First-principles data

According to r2SCAN, GeSi in Pmma, No. 51 has a Ge 4s PDOS per atom integrated over occupied states of 1.3, a normalized first moment of the occupied Ge 4s projected density of states about the VBM of -9.37 eV, a Ge 4p PDOS per atom integrated over occupied states of 2.8, a normalized first moment of the occupied Ge 4p projected density of states about the VBM of -3.71 eV, a Si 3p PDOS per atom integrated over occupied states of 2.7 and a normalized first moment of the occupied Si 3p projected density of states about the VBM of -3.91 eV.